Calculated properties

compound, space group, system, theory, result
FeAmO3, Pnma, -, r2SCAN+U, mean atomic volume 12 Å^3/atom
BaIrP, Cmce, -, PET-MAD-S 1.6 (machine-learned potential), frequency of the lowest Γ-point optical mode (negative values denote imaginary frequencies) 50.52 cm^-1
(001)-oriented PrCuAl3 surface, I4mm, "top layer Pr, then Al", DFT (r2SCAN), work function φ 2.9 eV
CaAl2S4, Fddd, -, hybrid DFT (HSE06), mean atomic volume 22 Å^3/atom
Pd8Au2In, C2/m, -, DFT (r2SCAN), R(450 nm) 57 %; R(550 nm) 62 %; R(633 nm) 65 %; R(650 nm) 66 %
BaCuP, I41md, -, DFT (r2SCAN), mean atomic volume 23 Å^3/atom
Ag2GaAlTe4, I-4, "neutral Al vacancy, Al-rich", r2SCAN+rVV10, unrelaxed E_form 3.61 eV
La2W2O9, P-1, -, DFT (r2SCAN), conduction-band density-of-states effective mass 5.0 m0; N_c at 300 K 2.8e+20 per cm³; energy difference between the first and second conduction bands 0.31 eV; effective mass (holes) 3.7 m0; density of states effective mass of holes 4.3 m0; effective density of states for holes at T = 300 K 2.3e+20 per cm³